Simulation summary

r²SCAN+SOC predicts that AgCuO2 (#12) (remark: The undoped crystal's own electrons and holes change the coefficient by 10 μV/K or more up to 10²⁰ per cm³ at 300 K, up to 10²¹ at 600 K and up to 10²¹ at 900 K, and the second set's often at heavier doping and lower temperature too. Those values, of which some even have their sign reversed, hang on the overlap, and on giving electrons and holes the same relaxation time. r2SCAN can close a real gap. HSE06 gives these bands a gap of 0.83 eV) has a undoped conductivity over relaxation time (300 K) of 9.9 ×10¹⁸ per Ω m s, a undoped conductivity over relaxation time (600 K) of 23 ×10¹⁸ per Ω m s and a undoped conductivity over relaxation time (900 K) of 37 ×10¹⁸ per Ω m s.
HSE06+SOC predicts that BiMgTeO6 (#163) has a undoped conductivity over relaxation time (a, 300 K) of 84 ×10¹⁸ per Ω m s, a undoped conductivity over relaxation time (a, 600 K) of 100 ×10¹⁸ per Ω m s, a undoped conductivity over relaxation time (a, 900 K) of 110 ×10¹⁸ per Ω m s, a undoped conductivity over relaxation time (c, 300 K) of 170 ×10¹⁸ per Ω m s, a undoped conductivity over relaxation time (c, 600 K) of 180 ×10¹⁸ per Ω m s and a undoped conductivity over relaxation time (c, 900 K) of 190 ×10¹⁸ per Ω m s.
r²SCAN+SOC gives LiPrGe (#189) (remark: The undoped crystal's own electrons and holes change the coefficient by 10 μV/K or more up to 10²⁰ per cm³ at 300 K, up to 10²⁰ at 600 K and up to 10²¹ at 900 K, and the second set's often at heavier doping and lower temperature too. Those values, of which some even have their sign reversed, hang on the overlap, and on giving electrons and holes the same relaxation time. r2SCAN can close a real gap. In the DFT code and without spin-orbit coupling, HSE06 gives these bands no gap) a undoped conductivity over relaxation time (300 K) of 4.6 ×10¹⁸ per Ω m s, a undoped conductivity over relaxation time (600 K) of 9.9 ×10¹⁸ per Ω m s and a undoped conductivity over relaxation time (900 K) of 16 ×10¹⁸ per Ω m s.
r²SCAN+SOC gives Hf2ZrNi4Bi2Sb2 (#121) (remark: The undoped crystal's own electrons and holes change the coefficient by 10 μV/K or more up to 10¹⁸ per cm³ at 600 K and up to 10¹⁹ at 900 K, and the second set's often at heavier doping and lower temperature too. Those values, of which some even have their sign reversed, hang on the gap, and on giving electrons and holes the same relaxation time. HSE06 gives these bands a gap of 0.61 eV) a undoped conductivity over relaxation time (300 K) of 4e-05 ×10¹⁸ per Ω m s, a undoped conductivity over relaxation time (600 K) of 0.032 ×10¹⁸ per Ω m s and a undoped conductivity over relaxation time (900 K) of 0.39 ×10¹⁸ per Ω m s.
r²SCAN+SOC gives CdZn2O3 (#9) (remark: The undoped crystal's own electrons and holes change the coefficient by 10 μV/K or more up to 10¹⁸ per cm³ at 600 K and up to 10¹⁹ at 900 K, and the second set's often at heavier doping and lower temperature too. Those values, of which some even have their sign reversed, hang on the gap, and on giving electrons and holes the same relaxation time. r2SCAN usually makes a gap too narrow. HSE06 gives these bands a gap of 1.72 eV) a undoped conductivity over relaxation time (best conducting, 300 K) of 4.9e-05 ×10¹⁸ per Ω m s, a undoped conductivity over relaxation time (best conducting, 600 K) of 0.033 ×10¹⁸ per Ω m s, a undoped conductivity over relaxation time (best conducting, 900 K) of 0.36 ×10¹⁸ per Ω m s, a undoped conductivity over relaxation time (second, 300 K) of 4.7e-05 ×10¹⁸ per Ω m s, a undoped conductivity over relaxation time (second, 600 K) of 0.032 ×10¹⁸ per Ω m s and a undoped conductivity over relaxation time (second, 900 K) of 0.35 ×10¹⁸ per Ω m s.
r²SCAN+SOC gives HfBe5 (#191) (remark: The undoped crystal's own electrons and holes change the coefficient by 10 μV/K or more up to 10²¹ per cm³ at 300 K, up to 10²¹ at 600 K and up to 10²¹ at 900 K, and the second set's often at heavier doping and lower temperature too. Those values hang on the overlap, and on giving electrons and holes the same relaxation time. HSE06 gives these bands no gap) a undoped conductivity over relaxation time (a, 300 K) of 290 ×10¹⁸ per Ω m s, a undoped conductivity over relaxation time (a, 600 K) of 290 ×10¹⁸ per Ω m s, a undoped conductivity over relaxation time (a, 900 K) of 300 ×10¹⁸ per Ω m s, a undoped conductivity over relaxation time (c, 300 K) of 290 ×10¹⁸ per Ω m s, a undoped conductivity over relaxation time (c, 600 K) of 290 ×10¹⁸ per Ω m s and a undoped conductivity over relaxation time (c, 900 K) of 300 ×10¹⁸ per Ω m s.
r²SCAN+SOC predicts that Li7Ge2 (#65) (remark: The undoped crystal's own electrons and holes change the coefficient by 10 μV/K or more up to 10²¹ per cm³ at 300 K, up to 10²¹ at 600 K and up to 10²¹ at 900 K, and the second set's often at heavier doping and lower temperature too. Those values, of which some even have their sign reversed, hang on the overlap, and on giving electrons and holes the same relaxation time. r2SCAN can close a real gap. HSE06 gives these bands no gap) has a undoped conductivity over relaxation time (300 K) of 130 ×10¹⁸ per Ω m s, a undoped conductivity over relaxation time (600 K) of 120 ×10¹⁸ per Ω m s and a undoped conductivity over relaxation time (900 K) of 120 ×10¹⁸ per Ω m s.
r²SCAN+SOC predicts that CaGe2 (P63mc) (remark: The undoped crystal's own electrons and holes change the coefficient by 10 μV/K or more up to 10²⁰ per cm³ at 300 K, up to 10²⁰ at 600 K and up to 10²⁰ at 900 K, and the second set's often at heavier doping and lower temperature too. Those values, of which some even have their sign reversed, hang on the overlap, and on giving electrons and holes the same relaxation time. r2SCAN can close a real gap. HSE06 gives these bands no gap) has a undoped conductivity over relaxation time (a, 300 K) of 48 ×10¹⁸ per Ω m s, a undoped conductivity over relaxation time (a, 600 K) of 50 ×10¹⁸ per Ω m s, a undoped conductivity over relaxation time (a, 900 K) of 54 ×10¹⁸ per Ω m s, a undoped conductivity over relaxation time (c, 300 K) of 41 ×10¹⁸ per Ω m s, a undoped conductivity over relaxation time (c, 600 K) of 42 ×10¹⁸ per Ω m s and a undoped conductivity over relaxation time (c, 900 K) of 45 ×10¹⁸ per Ω m s.
HSE06+SOC gives Sb2Te3 (#12) a undoped conductivity over relaxation time (third, 300 K) of 0.00052 ×10¹⁸ per Ω m s, a undoped conductivity over relaxation time (third, 600 K) of 0.082 ×10¹⁸ per Ω m s and a undoped conductivity over relaxation time (third, 900 K) of 0.60 ×10¹⁸ per Ω m s.
HSE06+SOC predicts that Ca3Cu2Zn2As4 (P-3m1) has a undoped conductivity over relaxation time (300 K) of 1.5e-05 ×10¹⁸ per Ω m s, a undoped conductivity over relaxation time (600 K) of 0.018 ×10¹⁸ per Ω m s and a undoped conductivity over relaxation time (900 K) of 0.25 ×10¹⁸ per Ω m s.
r²SCAN+SOC gives CaLaBiTe (R3m) (remark: The undoped crystal's own electrons and holes change the coefficient by 10 μV/K or more up to 10¹⁹ per cm³ at 300 K, up to 10¹⁹ at 600 K and up to 10²⁰ at 900 K, and the second set's often at heavier doping and lower temperature too. Those values, of which some even have their sign reversed, hang on the gap, and on giving electrons and holes the same relaxation time. r2SCAN usually makes a gap too narrow. HSE06 gives these bands a gap of 0.14 eV) a undoped conductivity over relaxation time (a, 300 K) of 0.17 ×10¹⁸ per Ω m s, a undoped conductivity over relaxation time (a, 600 K) of 1.5 ×10¹⁸ per Ω m s, a undoped conductivity over relaxation time (a, 900 K) of 3.9 ×10¹⁸ per Ω m s, a undoped conductivity over relaxation time (c, 300 K) of 0.16 ×10¹⁸ per Ω m s, a undoped conductivity over relaxation time (c, 600 K) of 1.4 ×10¹⁸ per Ω m s and a undoped conductivity over relaxation time (c, 900 K) of 4.0 ×10¹⁸ per Ω m s.
HSE06+SOC predicts that MgOs3B4 (#63) has a undoped conductivity over relaxation time (c, 300 K) of 470 ×10¹⁸ per Ω m s, a undoped conductivity over relaxation time (c, 600 K) of 450 ×10¹⁸ per Ω m s and a undoped conductivity over relaxation time (c, 900 K) of 430 ×10¹⁸ per Ω m s.